| Compound | Space group | Theory | Reflectivity (450 nm) [%] | Reflectivity (550 nm) [%] | Reflectivity (633 nm) [%] | Reflectivity (650 nm) [%] |
|---|---|---|---|---|---|---|
| Ni<sub>2</sub>CuAuZn<sub>4</sub> | R-3m | r2SCAN meta-GGA | 51 | 43 | 57 | 62 |
| Mg2RhIn | P4/mmm | r2SCAN meta-GGA | 56 | 67 | 71 | 71 |
| InSbS<sub>2</sub> | R-3m | r2SCAN+rVV10 | 38 | 45 | 41 | 38 |
| La<sub>2</sub>Pt<sub>9</sub>Zn | Cmmm | r2SCAN meta-GGA | 56 | 61 | 61 | 61 |
| HfAsS | Immm | r2SCAN meta-GGA | 43 | 44 | 40 | 39 |
| LaYRh<sub>2</sub>B<sub>2</sub>N<sub>2</sub> | P4mm | r2SCAN meta-GGA | 39 | 40 | 40 | 39 |
| Ta<sub>5</sub>W<sub>4</sub> | I4/mmm | r2SCAN meta-GGA | 50 | 52 | 54 | 54 |
| La<sub>6</sub>Zn<sub>5</sub>Si | Cmmm | r2SCAN meta-GGA | 57 | 60 | 61 | 61 |
| LaNi<sub>6</sub>Ga<sub>4</sub> | P-6m2 | r2SCAN meta-GGA | 44 | 54 | 59 | 60 |
| SrPdIn<sub>4</sub> | Cmcm | r2SCAN meta-GGA | 64 | 69 | 72 | 73 |
| Pd<sub>2</sub>V<sub>3</sub>TeS<sub>6</sub> | P-62m | r2SCAN meta-GGA | 42 | 47 | 47 | 46 |
| Sr3La3ScSe8 | R-3m | r2SCAN+rVV10 | 18 | 13 | 12 | 13 |
| SrPdSn | Pnma | r2SCAN meta-GGA | 47 | 44 | 49 | 51 |
| In<sub>3</sub>Se | R-3m | r2SCAN+rVV10 | 67 | 66 | 65 | 66 |
| HfTiMnIn | P4mm | r2SCAN meta-GGA | 49 | 49 | 52 | 51 |
| Y<sub>4</sub>NiTe<sub>2</sub>Se | P2/m | r2SCAN+rVV10 | 30 | 28 | 29 | 28 |
| Y<sub>2</sub>Pd<sub>3</sub>AgGa<sub>4</sub> | P-4m2 | r2SCAN meta-GGA | 47 | 58 | 67 | 69 |
| Mg<sub>2</sub>ZrRh<sub>4</sub>Sn | P4/mmm | r2SCAN meta-GGA | 49 | 52 | 52 | 53 |
| ordered PdIn<sub>0.5</sub>Ga<sub>0.5</sub> | P4/mmm | r2SCAN meta-GGA | 46 | 52 | 53 | 55 |
| Pd<sub>8</sub>InP<sub>2</sub> | C2/m | r2SCAN meta-GGA | 50 | 54 | 56 | 57 |
| Y<sub>2</sub>PtAg | P2<sub>1</sub>/m | r2SCAN meta-GGA | 44 | 49 | 54 | 57 |
| Ca<sub>2</sub>Cu<sub>4</sub>AgGa<sub>3</sub> | P-4m2 | r2SCAN meta-GGA | 63 | 72 | 78 | 79 |
| Sr<sub>2</sub>Pd<sub>2</sub>Sn | C2/c | r2SCAN meta-GGA | 45 | 54 | 57 | 56 |
| YPd5Ge | P4/mmm | r2SCAN meta-GGA | 57 | 58 | 55 | 55 |
| ScMgSi | I4/mmm | r2SCAN meta-GGA | 46 | 51 | 49 | 48 |
| Sc3Hf2ZrN6 | C2/m | r2SCAN meta-GGA | 5 | 74 | 87 | 88 |
| TcRu3 | P63/mmc | r2SCAN meta-GGA | 72 | 69 | 65 | 64 |
| Pd<sub>2</sub>InO<sub>4</sub> | I4<sub>1</sub>/a | r2SCAN meta-GGA | 26 | 23 | 20 | 20 |
| Nb<sub>4</sub>CoNi | I422 | r2SCAN meta-GGA | 58 | 60 | 64 | 64 |
| NbVWMo | F-43m | r2SCAN meta-GGA | 57 | 57 | 55 | 55 |
| Pd6PtBi2 | C2/m | r2SCAN meta-GGA | 55 | 59 | 61 | 62 |
| Sc<sub>2</sub>Pt<sub>3</sub>Cu<sub>3</sub> | Pmmm | r2SCAN meta-GGA | 54 | 56 | 57 | 57 |